We ran DFT (r2SCAN) on Pt3P2 in C2/c and found that its shortest Pt–P bond length is 2.30 Å.
When trigonal LaMg<sub>2</sub>CrH<sub>8</sub> in P-3m1, #164 is calculated with DFT (r2SCAN), the shortest Cr–H bond length is 1.67 Å, the shortest Mg–H bond length is 1.99 Å and the shortest La–H bond length is 2.51 Å.
We ran DFT (r2SCAN) on Gd6NpO12 in R-3 and found that its shortest Np–O bond length is 2.07 Å and its shortest Gd–O bond length is 2.25 Å.
When ZrRh4In3 in I4/mmm is calculated with DFT (r2SCAN), the shortest Rh–In bond length is 2.79 Å and the shortest Zr–Rh bond length is 2.79 Å.
We ran r2SCAN+rVV10 on monoclinic CsHoGeSe<sub>3</sub> in P2<sub>1</sub>/m, #11 and found that its shortest Ge–Se bond length is 2.44 Å, its shortest Ho–Se bond length is 2.80 Å and its shortest Cs–Se bond length is 3.58 Å.
We ran DFT (r2SCAN) on monoclinic Sc<sub>4</sub>GePSe<sub>2</sub> in P2/m, #10 and found that its shortest Sc–P bond length is 2.65 Å, its shortest Sc–Ge bond length is 2.66 Å and its shortest Sc–Se bond length is 2.78 Å.
When RhRb3Cl7 in P4/mbm is calculated with r2SCAN+rVV10, the shortest Rh–Cl bond length is 2.30 Å and the shortest Rb–Cl bond length is 3.27 Å.
When PdRu2O6 in P321 is calculated with DFT (r2SCAN), the shortest Ru–O bond length is 1.92 Å and the shortest Pd–O bond length is 2.01 Å.
When orthorhombic Ti<sub>5</sub>TaIr<sub>6</sub> in Immm, #71 is calculated with DFT (r2SCAN), the shortest Ti–Ir bond length is 2.59 Å and the shortest Ti–Ta bond length is 2.76 Å.
When La3GeI3 in I4132 is calculated with r2SCAN+rVV10, the shortest La–Ge bond length is 2.99 Å and the shortest La–I bond length is 3.31 Å.
We ran DFT (r2SCAN) on cubic CoIrGa<sub>2</sub> in Fm-3m, #225 and found that its shortest Co–Ga bond length is 2.57 Å and its shortest Ir–Ga bond length is 2.57 Å.
We ran r2SCAN+rVV10 on monoclinic C<sub>10</sub>H<sub>11</sub>NO<sub>2</sub> in P2<sub>1</sub>, #4 and found that its shortest C–H bond length is 1.09 Å, its shortest C–N bond length is 1.15 Å, its shortest C–O bond length is 1.24 Å and its shortest C–C bond length is 1.36 Å.
We ran DFT (r2SCAN) on monoclinic Cu<sub>3</sub>Sb(PO<sub>4</sub>)<sub>4</sub> in Pm, #6 and found that its shortest P–O bond length is 1.47 Å, its shortest Cu–O bond length is 1.86 Å and its shortest Sb–O bond length is 1.93 Å.
We ran r2SCAN+U+rVV10 on LiTl2MnCl6 in P-3m1 and found that its shortest Mn–Cl bond length is 2.40 Å, its shortest Li–Cl bond length is 2.50 Å and its shortest Tl–Cl bond length is 3.39 Å.
When monoclinic Ba<sub>2</sub>PtGa in P2<sub>1</sub>/m, #11 is calculated with DFT (r2SCAN), the shortest Pt–Ga bond length is 2.53 Å and the shortest Ba–Pt bond length is 3.26 Å.
We ran r2SCAN+U on monoclinic Fe<sub>3</sub>Al<sub>2</sub>Si<sub>3</sub>O<sub>12</sub> in Cc, #9 and found that its shortest Si–O bond length is 1.63 Å, its shortest Al–O bond length is 1.88 Å and its shortest Fe–O bond length is 2.19 Å.